First-principles data

Hf3TiN [C2/m]
functional: r²SCAN
net magnetization: 0.0 μB per atom

BaAu₂Zn₄ intermetallic [#62]
functional: r²SCAN
Ba 5d partial density of states at the Fermi level per eV per Ba atom: 0.72
Au 5d partial density of states at the Fermi level per eV per Au atom: 0.052
Zn 3d partial density of states at the Fermi level per eV per Zn atom: 0.005

Mg2NiO4 [Imma]
functional: HSE
calculated band gap: 2.1 eV

Ru₆RhAl₇ intermetallic [#123], nickel dopant on a ruthenium site (site 3 of 3), x_Ni = 16.7%
functional: r²SCAN
density of electronic states g(E) within roughly 0.4 eV on either side of the Fermi level: 0.576 states/eV per atom

Bi₃Se₄Br [#12], at T = 300 K
functional: r2SCAN+rVV10
median speed of the phonons responsible for heat conduction along the easiest heat-flow direction: 0.95 km/s
median phonon lifetime (heat-carrying modes, κ_max direction): 7.2 ps

MgTiMo(PO₄)₃ [#161]
functional: r2SCAN+U
occupation n_2p per O atom: 5.0
normalized first moment of the occupied O 2p projected density of states about the VBM: -4.88 eV

Li₂B₄O₇ (LTB) [#110], electron transport
functional: r2SCAN + spin-orbit coupling
absolute Seebeck coefficient S(T = 300 K) at doping level N = 1e+18 cm⁻³: -444 uV/K
absolute Seebeck coefficient S(T = 300 K) at doping level N = 1e+19 cm⁻³: -250 uV/K
absolute Seebeck coefficient S(T = 300 K) at doping level N = 1e+20 cm⁻³: -90 uV/K
absolute Seebeck coefficient S(T = 300 K) at doping level N = 1e+21 cm⁻³: -23 uV/K

CsRbHCl [R3m]
functional: LDA
minimum optical phonon frequency ω_min at the Γ point (imaginary modes negative): 58.22 cm-1